sodium europium molybdate (I-4m2) / r²SCAN / cell volume (Z = 2) 358.3 Å³
Tb4FeGa6Ge6 (Im-3m) / GGA-PBE / unit cell volume 642.6 Å³ / number of atoms in the cell 34 / volume per atom 18.90 Å³
Co2AsP3 (P21) / r²SCAN / unit cell volume (12 atoms) 162.2 Å³
Cu3Ca2O5 (Immm) / MACE-MPA-0 (machine-learned potential) / volume of the conventional unit cell (Z = 2) 231.4 Å³ / volume per atom 11.57 Å³
Ti2TaSi2 (P4/mbm) / GGA-PBEsol / cell volume (10 atoms) 149.4 Å³ / volume per atom 14.94 Å³
NiU (P63/mmc) / r²SCAN / unit cell volume (12 atoms) 210.8 Å³ / volume per atom 17.57 Å³
InCuZr (F-43m) / GGA-PBEsol / conventional cell volume (12 atoms) 232.9 Å³
CuNi15Sb4 (P4/mmm) / r²SCAN / volume of the unit cell 244.0 Å³ / number of atoms in the cell 20
TiSSe (P3m1) / r2SCAN+rVV10 / cell volume 62.10 Å³ / number of formula units Z 1 / volume per atom 20.70 Å³
SrO (Pm-3m) / HSE / volume of the conventional unit cell 30.02 Å³ / number of atoms in the cell 2
Mn3CuPo4 (P-42m) / r²SCAN / unit cell volume 243.8 Å³ / number of atoms in the cell 8 / volume per atom 30.47 Å³
InScYN3 (P3m1) / r²SCAN / volume of the conventional unit cell (6 atoms) 77.46 Å³
ScY5C4 (C2/m) / r²SCAN / unit cell volume 408.3 Å³ / number of formula units Z 2
BaPb3Te4 (Cmmm) / r²SCAN / volume of the conventional unit cell 595.4 Å³ / number of formula units Z 2
BePt (Pm-3m) / r²SCAN / unit cell volume (2 atoms) 22.66 Å³
lithium hydroxide (P4/nmm) / LDA / unit-cell volume 47.64 Å³ / number of atoms in the cell 6 / volume per atom 7.940 Å³
SnHgNb6 (Pm-3) / GGA-PBE / cell volume V 149.8 Å³ / number of atoms in the cell 8
zirconium nitride iodide (P4/nmm) / r2SCAN+D3(BJ) / volume of the unit cell 132.2 Å³ / number of formula units Z 2
TaGa (P4/mmm) / PW91 / cell volume V (2 atoms) 33.51 Å³
K3As7 (P1) / r2SCAN+rVV10 / cell volume V (Z = 1) 325.4 Å³
AlIn4P2Sb3 (Imm2) / MACE-MPA-0 (machine-learned potential) / volume of the unit cell (20 atoms) 609.4 Å³
NiIr2 (P-3m1) / r²SCAN / unit cell volume 39.62 Å³ / number of formula units Z 1 / volume per atom 13.21 Å³
GeSiC2 (R3m) / PET-MAD-S 1.6 (machine-learned potential) / unit cell volume (hexagonal axes) 137.6 Å³ / number of formula units Z 3
InAgI4 (I-4) / MACE-MPA-0 (machine-learned potential) / volume of the conventional unit cell 571.2 Å³ / number of formula units Z 2